First-principles data

According to harmonic phonons in HSE06 (as a correction to r2SCAN's), NGO (Pnma) has an average phonon frequency (HSE06) of 329 1/cm, a ZPE (HSE06) of 61.1 meV per atom, a lowest phonon frequency at cell-doubling wavevectors (HSE06, negative if imaginary) of 70 1/cm, a maximum phonon frequency (HSE06) of 698 1/cm, a one-dimensional root-mean-square displacement of oxygen at 0 K (HSE06) of 0.0543 Å and a HSE06 mean force constant of O of 186 N/m.